Simulation summary

orthorhombic K2Li4AsSb [Pmm2] by HSE06 => cell volume V (8 atoms) 203.4 Å³
tetragonal Ba2SnRuO6 [P4/mmm] by MACE-MPA-0 (machine-learned potential) => volume of the conventional unit cell 141.1 Å³, number of formula units Z 1
V2CrS6 [P-31m] by r²SCAN+rVV10 => conventional cell volume 159.2 Å³, number of atoms in the cell 9
trigonal Ga2AlP3 [P3m1] by PET-OMAD-S+D3(BJ) (machine-learned potential) => cell volume 118.1 Å³, number of formula units Z 1
cubic RbKCdTe [F-43m] by optB88-vdW => unit-cell volume (Z = 4) 603.2 Å³
cubic LiRhAl2 [Fm-3m] by PBE => unit cell volume 221.9 Å³, number of formula units Z 4, volume per atom 13.87 Å³
trigonal Sc2Sn3N4 [P3m1] by r²SCAN+rVV10 => cell volume V 1274 Å³, number of formula units Z 8
YAuSTe [R-3m] by vdW-DF2 => unit cell volume (hexagonal axes, 24 atoms) 677.0 Å³
orthorhombic NbRu5 [Cmmm] by r²SCAN => unit cell volume 171.2 Å³, number of formula units Z 2
rhombohedral CdMg3S4 [R-3m] by PET-OMAD-S (machine-learned potential) => conventional cell volume (hexagonal axes) 431.7 Å³, number of formula units Z 3, volume per atom 17.99 Å³
cubic Li4InGa3O8 [P4332] by r²SCAN+rVV10 => unit cell volume (64 atoms) 591.4 Å³
Ca3Ga [Fm-3m] by r²SCAN+D4 => cell volume V 479.7 Å³, number of formula units Z 4
rhombohedral Li4SSe [R-3m] by PET-OMAD-S+D3(BJ) (machine-learned potential) => volume of the conventional unit cell (hexagonal axes) 274.7 Å³, number of atoms in the cell 18
SnWO5 [Amm2] by PET-OMAD-S (machine-learned potential) => unit cell volume (Z = 2) 196.1 Å³
trigonal Zr3AsSe3 [P3m1] by r²SCAN => volume of the unit cell (7 atoms) 162.6 Å³
rhombohedral NaTlO2 [R-3m] by LDA => cell volume V (hexagonal axes) 155.1 Å³, number of formula units Z 3
rhombohedral GaAlS3 [R3c] by PBE => conventional cell volume (hexagonal axes) 545.4 Å³, number of formula units Z 6
hexagonal Y3Mg3PdCuAg [P-6] by r²SCAN => unit cell volume (Z = 1) 199.4 Å³
CaHBr [P4/nmm] by r²SCAN+rVV10 => cell volume 115.9 Å³, number of formula units Z 2
cubic Ba2AuCu [Fm-3m] by HSE06 => unit-cell volume 515.6 Å³, number of atoms in the cell 16
orthorhombic SiS2 by r²SCAN+D4 => unit cell volume (12 atoms) 293.9 Å³
monoclinic AgC4N3 [P21/m] by r²SCAN+D4 => unit cell volume 245.6 Å³, number of atoms in the cell 16
tetragonal MnGe4Te5 [I4] by HISS (remark: not the ground state) => unit cell volume 535.9 Å³, number of formula units Z 2
rhombohedral Na3SbSeS3 [R3c] by r²SCAN+rVV10 => unit cell volume (hexagonal axes) 1133 Å³, number of formula units Z 6
rhombohedral Sc4Ru [R-3m] by PBEsol => volume of the conventional unit cell (hexagonal axes, 15 atoms) 301.2 Å³
eulytite (Bi4Si3O12) by PET-MAD-S 1.6 (machine-learned potential) => unit-cell volume (Z = 4) 1094 Å³, volume per atom 14.40 Å³
monoclinic KInS2 [C2/c] by HSE06+D3 => cell volume 1711 Å³, number of formula units Z 16, volume per atom 26.74 Å³
tetragonal ScTi2Rh2 [I4/mmm] by r²SCAN => volume of the conventional unit cell (10 atoms) 181.2 Å³
PtZn7Ag [Fmm2] by r²SCAN => volume of the conventional unit cell (36 atoms) 517.8 Å³
Co3PdSb4 [P63/mmc] by r²SCAN => volume of the unit cell 283.2 Å³, number of formula units Z 2
33R-SiC [R3m] by PBEsol => cell volume (hexagonal axes, Z = 33) 683.2 Å³
rhombohedral ZrTi3S8 [R-3m] by PBEsol => cell volume V (hexagonal axes) 705.6 Å³, number of formula units Z 3, volume per atom 19.60 Å³